Simulation summary

Compound & Symmetry & Method & κ-weighted median phonon MFP (HSE06, BTE, 300 K) [nm] & Relative contribution of four-phonon processes to the scattering of heat-carrying modes at 300 K, from the Boltzmann transport equation with HSE06 [%] \\
\hline
orthorhombic Gd$_{2}$SrO$_{4}$ & Pnma & HSE06 & 10.0 & 17.9 \\